DFT results

With GGA-PBE, we obtain for BaCd₂P₂ [P3̄m1, trigonal] a unit cell volume (5 atoms) of 131.1 Å³.
With r²SCAN, we obtain for Sc₂NiAs [Fm3̄m, cubic] a unit cell volume of 271.7 Å³ and a number of formula units Z of 4.
With r²SCAN, we obtain for CsTb₇Ni₄Cu₁₂Si₁₄As₂ [P4/mmm, tetragonal] a unit cell volume (40 atoms) of 656.0 Å³.
Calculations on CoFe [C2/m, monoclinic] with EAM (force field) yield a unit cell volume (Z = 12) of 272.7 Å³.
With r²SCAN, we obtain for Mn₆N [C2/m, monoclinic] a cell volume (14 atoms) of 184.4 Å³ and a volume per atom of 13.17 Å³.
Calculations on Al₂AsSb [P3m1, trigonal] with GGA-PBEsol yield a unit cell volume of 104.1 Å³ and a number of formula units Z of 1.
With GGA-PBEsol, we obtain for SrMg₂Sb₂O₈ [R3̄, rhombohedral] a unit cell volume (hexagonal axes) of 516.0 Å³ and a number of formula units Z of 3.
Calculations on Zr₁₉MoSb₁₂N₃Te [P312, trigonal] with r²SCAN yield a conventional cell volume of 738.4 Å³ and a number of atoms in the cell of 36.
Calculations on HfZrFeSi2 [C2/m] with r²SCAN yield a unit-cell volume (20 atoms) of 319.2 Å³ and a volume per atom of 15.96 Å³.
Calculations on Cs2TlInCl6 [Fm-3m] with r2SCAN+rVV10 yield a cell volume V of 1324 Å³ and a number of atoms in the cell of 40.
With SevenNet-l3i5 (machine-learned potential), we obtain for LuMo6S8 [R-3] a unit cell volume (hexagonal axes) of 815.7 Å³ and a number of formula units Z of 3.
Calculations on In₃GaTeSe₂S [Cm, monoclinic] with SevenNet-0+D3(BJ) (machine-learned potential) yield a unit-cell volume of 457.2 Å³ and a number of formula units Z of 2.
Calculations on orthorhombic YFO with r2SCANh yield a unit cell volume (Z = 4) of 223.2 Å³ and a volume per atom of 11.16 Å³.
With PET-OMAD-S (machine-learned potential), we obtain for yttrium(III) fluoride (YF₃) [Pnma, orthorhombic] (remark: doubtful: it relaxed to a cell whose proportions differ from the given one's by over 8%) a cell volume V of 189.2 Å³ and a number of formula units Z of 4.
With HISS+SOC, we obtain for Mg₂ZnSSe₂ [Imm2, orthorhombic] a cell volume V (12 atoms) of 285.0 Å³.
Calculations on Pb₂Sn₂TeS₃ [P4/mmm, tetragonal] with MS1 yield a unit cell volume of 221.9 Å³, a number of formula units Z of 1 and a volume per atom of 27.74 Å³.
With CAM-B3LYP, we obtain for Pb₃SSe₂ [C2/c, monoclinic] a unit cell volume (24 atoms) of 700.6 Å³.
With MACE-MPA-0 (machine-learned potential), we obtain for chalcopyrite cadmium germanium diarsenide [I4̄2d, tetragonal] a unit cell volume of 421.3 Å³ and a number of atoms in the cell of 16.
Calculations on Fe₁₅O₁₆ [P1, triclinic] with HSE yield a unit cell volume (Z = 1) of 321.2 Å³ and a volume per atom of 10.36 Å³.
With GGA-PBEsol, we obtain for elemental silicon (Si) [P6₃/mmc, hexagonal] a volume of the conventional unit cell of 56.19 Å³, a number of atoms in the cell of 4 and a volume per atom of 14.05 Å³.
Calculations on CaMgSi [F-43m] with GGA-PBEsol yield a cell volume (12 atoms) of 299.0 Å³.
Calculations on ScLiZnAl [F4̄3m, cubic] with rSCAN yield a unit cell volume of 256.1 Å³ and a number of formula units Z of 4.
With PBE+U, we obtain for EuZn₂Ge₂ [P4/nmm, tetragonal] a unit-cell volume of 205.4 Å³ and a number of formula units Z of 2.
Calculations on Be3Zn2Se5 [R3m] with r2SCAN+rVV10 yield a unit-cell volume (hexagonal axes, Z = 3) of 576.1 Å³ and a volume per atom of 19.20 Å³.
Calculations on InAlPSb [Pmm2, orthorhombic] with r²SCAN yield a cell volume V of 217.2 Å³ and a number of formula units Z of 2.
Calculations on tantalum monosulfide (TaS) [P6̄m2, hexagonal] with GGA-PBEsol yield a cell volume V of 30.00 Å³, a number of formula units Z of 1 and a volume per atom of 15.00 Å³.
Calculations on Hg₃Mg₄Se₇ [R3, rhombohedral] with PET-OMat-S (machine-learned potential) yield a conventional cell volume (hexagonal axes) of 1197 Å³, a number of formula units Z of 3 and a volume per atom of 28.50 Å³.
Calculations on NbMo6 [Fmmm] with HSEsol yield a unit cell volume of 431.8 Å³, a number of formula units Z of 4 and a volume per atom of 15.42 Å³.
With r²SCAN, we obtain for MnCu₂Al Heusler alloy [Fm3̄m, cubic] a volume of the unit cell of 208.1 Å³, a number of formula units Z of 4 and a volume per atom of 13.01 Å³.
Calculations on K₂MgSiSe₄ [C2, monoclinic] with HSEsol yield a volume of the conventional unit cell (Z = 2) of 477.1 Å³.
With HISS, we obtain for BaSrMg₄In₂Ga₂ [Amm2, orthorhombic] a volume of the unit cell (20 atoms) of 542.5 Å³.
With optPBE-vdW, we obtain for ScNi2 [Fd-3m] a cell volume V of 332.0 Å³, a number of atoms in the cell of 24 and a volume per atom of 13.83 Å³.